We ran r²SCAN with HSE06's shift on amorphous As31Ge5Se64 (remark: a learned potential made the glass; this method failed a lab check: Tauc gap, between like materials) and found that its calculated Tauc gap is 1.666 eV. When amorphous Si0.8B0.15Ge0.05O1.925 is calculated with r²SCAN with HSE06's shift (remark: a learned potential made the glass), the calculated Tauc gap is 6.79 eV and the refractive index at 633 nm is 1.476. We ran r²SCAN with HSE06's shift on amorphous Al2O3-doped ZrO2 (16.3 mol% Al2O3) (remark: a learned potential made the glass) and found that its calculated Tauc gap is 5.205 eV and its refractive index at 633 nm is 2.079. When amorphous TiO2-Ga2O3-GeO2-SiO2 (24.6 mol% GeO2, 23.4 mol% SiO2 and 17 mol% Ga2O3, balance TiO2) is calculated with r²SCAN with HSE06's shift (remark: a learned potential made the glass), the calculated Tauc gap is 4.606 eV and the refractive index at 633 nm is 1.852. When amorphous As26Ga14Se60 is calculated with r²SCAN with HSE06's shift (remark: a learned potential made the glass; this method failed a lab check: Tauc gap, between like materials), the calculated Tauc gap is 1.49 eV. We ran r²SCAN with HSE06's shift on amorphous ZrO2-Nb2O5-Al2O3 (16.1 mol% Nb2O5 and 12.9 mol% Al2O3, balance ZrO2) (remark: a learned potential made the glass) and found that its calculated Tauc gap is 4.436 eV and its refractive index at 633 nm is 2.137. We ran r²SCAN with HSE06's shift on amorphous Ge34Se31Te35 (remark: a learned potential made the glass; this method failed a lab check: Tauc gap, between like materials) and found that its calculated Tauc gap is 0.839 eV. We ran r²SCAN with HSE06's shift on amorphous HfO2-SiO2-Al2O3 (37.9 mol% SiO2 and 5.3 mol% Al2O3, balance HfO2) (remark: a learned potential made the glass) and found that its calculated Tauc gap is 5.852 eV and its refractive index at 633 nm is 1.833. When amorphous Si0.82B0.11Al0.07O1.91 is calculated with r²SCAN with HSE06's shift (remark: a learned potential made the glass), the calculated Tauc gap is 7.810 eV and the refractive index at 633 nm is 1.471. When amorphous Al0.11Te0.89O1.945 is calculated with r²SCAN with HSE06's shift (remark: a learned potential made the glass), the calculated Tauc gap is 3.539 eV and the refractive index at 633 nm is 2.120. When amorphous SiO2-Li2O-P2O5-MgO (12 mol% Li2O, 7.8 mol% P2O5 and 6 mol% MgO, balance SiO2) is calculated with r²SCAN with HSE06's shift (remark: a learned potential made the glass), the calculated Tauc gap is 7.134 eV and the refractive index at 633 nm is 1.500. We ran r²SCAN with HSE06's shift on amorphous Ge22Si38Te40 (remark: a learned potential made the glass; this method failed a lab check: Tauc gap, between like materials) and found that its calculated Tauc gap is 0.780 eV.